DFT results

orthorhombic NaKRb₂Cl₄ in Imma by r2SCAN+rVV10 → hull distance 33 meV/atom, cohesion energy 3.34 eV atom⁻¹, mass per unit volume 2.57 g/cm3
rhombohedral SnFeLa₂O₆ in R3̄ by r2SCAN+U → hull distance 49 meV/atom, mass per unit volume 6.91 g/cm3, SOC-corrected formation energy -2.811 eV atom⁻¹
monoclinic CsBr₂Cl₆ in C2/c by r2SCAN+rVV10 → hull distance 78 meV/atom, cohesion energy 1.91 eV atom⁻¹, mass per unit volume 3.06 g/cm3
monoclinic SnN₂Se₂ in C2/m by r2SCAN+rVV10 → hull distance 16 meV/atom, cohesion energy 3.96 eV atom⁻¹, mass per unit volume 4.10 g/cm3, SOC-corrected formation energy -0.266 eV atom⁻¹
monoclinic InNaK₂Cl₄ in P2/m by r2SCAN+rVV10 → hull distance 68 meV/atom, cohesion energy 3.24 eV atom⁻¹, mass per unit volume 2.59 g/cm3
monoclinic NpCa₃Li₂O₆ in C2/m by r2SCAN → hull distance 67 meV/atom, cohesion energy 5.53 eV atom⁻¹, mass per unit volume 5.01 g/cm3, SOC-corrected formation energy -2.962 eV atom⁻¹
tetragonal Bi₂LaO₄I in P4/mmm by r2SCAN → hull distance 0.0 meV/atom, cohesion energy 4.69 eV atom⁻¹, mass per unit volume 7.89 g/cm3, SOC-corrected formation energy -1.939 eV atom⁻¹
CuFe3(PO4)4 in Pm by r2SCAN+U → hull distance 33 meV/atom, mass per unit volume 3.61 g/cm3
orthorhombic V₂ZnO₆ in Pbcn by r2SCAN → hull distance 11 meV/atom, cohesion energy 5.42 eV atom⁻¹, mass per unit volume 4.84 g/cm3; vs experiment: V2ZnO6 (C2): density 4350 kg/m³
monoclinic (N₂H₆)Br₂·2H₂O in P2₁/c by r2SCAN+rVV10 → hull distance 87 meV/atom, cohesion energy 3.26 eV atom⁻¹, mass per unit volume 2.34 g/cm3
orthorhombic InFr₃Sb₂ in Ibam by r2SCAN+rVV10 → hull distance 0.0 meV/atom, mass per unit volume 5.91 g/cm3, SOC-corrected formation energy -0.556 eV atom⁻¹
monoclinic C₁₀H₁₁Cl₂NO₂ in Pc by r2SCAN+rVV10 → hull distance 353 meV/atom, cohesion energy 4.60 eV atom⁻¹, mass per unit volume 1.59 g/cm3
NaCeBr4 in C2/m by r2SCAN+rVV10 → hull distance 68 meV/atom, cohesion energy 3.89 eV atom⁻¹, mass per unit volume 3.98 g/cm3
trigonal HfUAcS₆ in P3̄1c by r2SCAN+rVV10 → hull distance 85 meV/atom, cohesion energy 5.76 eV atom⁻¹, mass per unit volume 5.73 g/cm3, SOC-corrected formation energy -1.881 eV atom⁻¹
monoclinic LiNbP₂O₈ in C2/m by r2SCAN → hull distance 46 meV/atom, cohesion energy 5.68 eV atom⁻¹, mass per unit volume 2.39 g/cm3
Sr3GaSb in C2/m by r2SCAN+rVV10 → hull distance 117 meV/atom, cohesion energy 3.07 eV atom⁻¹, mass per unit volume 4.19 g/cm3, SOC-corrected formation energy -0.743 eV atom⁻¹